Calculated properties

Within r2SCAN shifted to the HSE06 gap, Li2ScIO6 in No. 146 is found to have a direct-transition absorption onset at α = 1 × 10⁴ cm⁻¹ of 4.98 eV, a calculated onset energy in excess of the band gap E_g of 0.31 eV, a direct-transition absorption onset at α = 10 × 10⁴ cm⁻¹ of 5.40 eV, a linear absorption coefficient (direct transitions, 589 nm) of 0.00 per μm and an ideal solar conversion efficiency of a 0.5 micron thick PV cell without phonon-assisted absorption of 0.0 %.
CuCd(SeO3)2 in No. 14 was studied in r2SCAN shifted to the HSE06 gap, where its direct-transition absorption onset at α = 1 × 10⁴ cm⁻¹ equals 4.09 eV, its calculated onset energy in excess of the band gap E_g equals 0.08 eV, its direct-transition absorption onset at α = 10 × 10⁴ cm⁻¹ equals 4.36 eV, its linear absorption coefficient (direct transitions, 589 nm) equals 0.00 per μm and its ideal solar conversion efficiency of a 0.5 micron thick PV cell without phonon-assisted absorption equals 0.0 %.
RaCuSi2O6 in I4/mmm was studied in r2SCAN shifted to the HSE06 gap, where its direct-transition absorption onset at α = 1 × 10⁴ cm⁻¹ equals 4.30 eV, its calculated onset energy in excess of the band gap E_g equals 0.03 eV, its direct-transition absorption onset at α = 10 × 10⁴ cm⁻¹ equals 4.30 eV, its linear absorption coefficient (direct transitions, 589 nm) equals 0.00 per μm and its ideal solar conversion efficiency of a 0.5 micron thick PV cell without phonon-assisted absorption equals 0.0 %.
SeOCl2 in No. 14 was studied in r2SCAN+rVV10 shifted to the HSE06 gap, where its direct-transition absorption onset at α = 1 × 10⁴ cm⁻¹ equals 4.39 eV, its calculated onset energy in excess of the band gap E_g equals 0.05 eV, its direct-transition absorption onset at α = 10 × 10⁴ cm⁻¹ equals 4.54 eV, its linear absorption coefficient (direct transitions, 589 nm) equals 0.00 per μm and its ideal solar conversion efficiency of a 0.5 micron thick PV cell without phonon-assisted absorption equals 0.0 %.
Within r2SCAN+U shifted to the HSE06 gap, CdFe(SO4)2 in No. 12 is found to have a direct-transition absorption onset at α = 1 × 10⁴ cm⁻¹ of 5.42 eV, a calculated onset energy in excess of the band gap E_g of 1.68 eV, a direct-transition absorption onset at α = 10 × 10⁴ cm⁻¹ of 6.11 eV, a linear absorption coefficient (direct transitions, 589 nm) of 0.00 per μm and an ideal solar conversion efficiency of a 0.5 micron thick PV cell without phonon-assisted absorption of 0.0 %.
AgSn2BrCl4 in C2/m was studied in r2SCAN+rVV10 shifted to the HSE06 gap, where its direct-transition absorption onset at α = 1 × 10⁴ cm⁻¹ equals 3.55 eV, its calculated onset energy in excess of the band gap E_g equals 0.24 eV, its direct-transition absorption onset at α = 10 × 10⁴ cm⁻¹ equals 3.86 eV, its linear absorption coefficient (direct transitions, 589 nm) equals 0.00 per μm and its ideal solar conversion efficiency of a 0.5 micron thick PV cell without phonon-assisted absorption equals 1.0 %.
Within r2SCAN shifted to the HSE06 gap, CsHSO4 in No. 11 is found to have a direct-transition absorption onset at α = 1 × 10⁴ cm⁻¹ of 8.93 eV, a calculated onset energy in excess of the band gap E_g of 1.36 eV, a direct-transition absorption onset at α = 10 × 10⁴ cm⁻¹ of 9.32 eV, a linear absorption coefficient (direct transitions, 589 nm) of 0.00 per μm and an ideal solar conversion efficiency of a 0.5 micron thick PV cell without phonon-assisted absorption of 0.0 %.
Within r2SCAN+rVV10 shifted to the HSE06 gap, PbZnO2 (lead zinc oxide) in No. 31 is found to have a direct-transition absorption onset at α = 1 × 10⁴ cm⁻¹ of 3.54 eV, a calculated onset energy in excess of the band gap E_g of 0.04 eV, a direct-transition absorption onset at α = 10 × 10⁴ cm⁻¹ of 3.82 eV, a linear absorption coefficient (direct transitions, 589 nm) of 0.00 per μm and an ideal solar conversion efficiency of a 0.5 micron thick PV cell without phonon-assisted absorption of 1.1 %.